DFT results

[r²SCAN] Cu₄Hf₇S₁₆ (R-3m, no. 166): total spin moment = 0.00 μB per formula unit
[r²SCAN] Li3Rh2 (P63/mmc) (remark: the magnetic order is undecided): total spin moment = 0.00 μB per formula unit
[r²SCAN] C₃N₄Na₄ (I-42d, no. 122): total spin moment = 0.00 μB per formula unit
[r2SCAN+U+rVV10] brown phase BaCuNd₂O₅ (remark: 4f moments left out; the magnetic order is undecided): total spin moment = 1.00 μB per formula unit
[r2SCANh] BaInNaO₄Zn (I-4, no. 82): total spin moment = 0.00 μB per formula unit
[r²SCAN] FeIn (P4/mmm) (remark: doubtful: it relaxed to a cell whose proportions differ from the given one's by over 8%; other calculations of this phase find no net moment): total spin moment = 2.55 μB per formula unit
[r²SCAN] HgMg₃Pd₂ (P4/mmm, no. 123): total spin moment = 0.00 μB per formula unit
[HSE06+D3] AgBe₂GaTe₄ (I-42m, no. 121): total spin moment = 0.00 μB per formula unit